Calculations on Heusler Pd₂TiSn (Fm3̄m, No. 225) with DFT (r2SCAN) yield a unit-cell volume (Z = 4) of 264.3 Å³. Calculations on LaBO3 (Cmcm) with DFT (r2SCAN) yield a unit-cell volume of 1870 Å³ and a number of formula units Z of 28. With r2SCAN+U, we obtain for VB₂O₄ (P2₁/c, No. 14) a unit-cell volume of 125.3 Å³, a number of atoms in the cell of 14 and a volume per atom of 8.950 Å³. Calculations on HfTiV2O8 (C222) with rSCAN yield a unit-cell volume of 280.1 Å³ and a number of formula units Z of 2. Calculations on LiIr₃ (P3̄m1, No. 164) with r2SCAN+rVV10 yield a unit-cell volume (Z = 1) of 55.40 Å³. Calculations on Cd₁₀Hg₂SeSTe₁₀ (P1, No. 1) with Stillinger-Weber (force field) yield a unit-cell volume of 781.0 Å³, a number of formula units Z of 1 and a volume per atom of 32.54 Å³. Calculations on Sc₂AlNbO₇ (Cm, No. 8) with hybrid DFT (HSE06) yield a unit-cell volume (Z = 2) of 286.2 Å³. Calculations on 3C-SiC (F-43m) with DFT (r2SCAN) yield a unit-cell volume (8 atoms) of 82.61 Å³ and a volume per atom of 10.33 Å³. Calculations on ZrCu₂Ni₂Ga (Imm2, No. 44) with PET-OMat-S (machine-learned potential) yield a unit-cell volume of 162.1 Å³ and a number of atoms in the cell of 12. With DFT (PBEsol), we obtain for Hf₂ZrMoO (P4/mmm, No. 123) a unit-cell volume of 81.30 Å³ and a number of formula units Z of 1. Calculations on ZrPtGe (F4̄3m, No. 216) with DFT (PBEsol) yield a unit-cell volume of 230.1 Å³ and a number of formula units Z of 4. Calculations on Zr₃Ti₂Ga₃ (P6₃/mcm, No. 193) with r2SCAN+rVV10 yield a unit-cell volume of 296.2 Å³ and a number of atoms in the cell of 16. Calculations on K2NaLi2Bi4 (I4/mmm) with r2SCAN+rVV10 yield a unit-cell volume of 500.9 Å³ and a number of atoms in the cell of 18. Calculations on La₂HfCo (Pnma, No. 62) with DFT (r2SCAN) yield a unit-cell volume of 416.3 Å³, a number of formula units Z of 4 and a volume per atom of 26.02 Å³. With PET-OMat-S (machine-learned potential), we obtain for Pd₆S (R3̄m, No. 166) a unit-cell volume (hexagonal axes, 21 atoms) of 319.6 Å³ and a volume per atom of 15.22 Å³. Calculations on LaPtAl₂ (Cmcm, No. 63) with DFT (r2SCAN) yield a unit-cell volume of 342.2 Å³, a number of atoms in the cell of 16 and a volume per atom of 21.39 Å³.